- Ca2O3V (space group Immm, #71): vdW-DF-cx net magnetic moment μ 0.00 μ_B/atom
- O8P2PbRu (space group C2/m, #12): r2SCAN net magnetic moment μ 0.00 μ_B/atom
- Sc2TiIn (space group Ama2): r2SCAN net magnetic moment μ 0.68 μ_B/atom
- CaGaTiZn (space group F-43m, #216): SCAN+rVV10 net magnetic moment μ 0.34 μ_B/atom
- TiCrAs (space group P-62m): r2SCAN net magnetic moment μ 0.70 μ_B/atom
- MnIr2 (space group Cmcm): r2SCAN net magnetic moment μ 0.00 μ_B/atom
- I6MgPu (space group P-31m, #162): r2SCAN+rVV10 net magnetic moment μ 0.00 μ_B/atom
- AlBiCdTe (space group Pca21, #29): r2SCAN+rVV10 net magnetic moment μ 0.00 μ_B/atom
- Al25Co21Cu6Ge2 (space group R-3m, #166): r2SCAN (remark: the magnetic order is undecided) net magnetic moment μ 0.24 μ_B/atom
- Mn3V4W (space group P4/mmm, #123): r2SCAN net magnetic moment μ 0.00 μ_B/atom
- ScWAs3 (space group P1): r2SCAN+rVV10 net magnetic moment μ 0.00 μ_B/atom
- Br2Cl6CsPu (space group P-1, #2): r2SCAN+U net magnetic moment μ 0.30 μ_B/atom
- Cr2Se5Si (space group P-1, #2): r2SCAN+rVV10 (remark: the magnetic order is undecided) net magnetic moment μ 0.75 μ_B/atom
- CeCoGe2 (space group Cmcm, #63): r2SCAN net magnetic moment μ 0.00 μ_B/atom
- CuTe2Y (space group P2/m, #10): r2SCAN+rVV10 net magnetic moment μ 0.00 μ_B/atom
- Hf3Sc2 (space group Cmcm, #63): PBEsol net magnetic moment μ 0.00 μ_B/atom
- CoF4Ra (space group P21, #4): r2SCAN+U net magnetic moment μ 0.00 μ_B/atom
- La4Mg5Sc (space group P4/mmm, #123): r2SCAN net magnetic moment μ 0.00 μ_B/atom
- H6Mg2Ru (space group Fm-3m, #225): r2SCAN+rVV10 net magnetic moment μ 0.00 μ_B/atom
- Te2Zr3 (space group I4/mmm, #139): r2SCAN net magnetic moment μ 0.00 μ_B/atom
- GdCu(SeO3)2Cl (space group P-1): r2SCAN net magnetic moment μ 0.00 μ_B/atom
- GaNiY2 (space group P4/mmm, #123): r2SCAN net magnetic moment μ 0.00 μ_B/atom
- Sr2CuF6 (space group Cmce), +1% uniaxial strain along [100]: r2SCAN net magnetic moment μ 0.11 μ_B/atom
- BaFSe (space group Cmce, #64): r2SCAN net magnetic moment μ 0.00 μ_B/atom